{"compound": "ruthenium tetraboride", "space_group": "Pmmn", "method": "r²SCAN", "phonon-limited resistivity at 300 K along the most conductive direction (r2SCAN, with any spin-orbit correction) [μΩ·cm]": 12.64}